Measurements on unstrained CdIn2Se4 (β, I-4) find a band gap of 1.3 eV (indirect, absorption edge).
Q: What does PBE0 give for CdIn₂Se₄ (I-4, no. 82) (in the CdGa₂Se₄ lattice)?
A: The calculated band gap is 2.39 eV.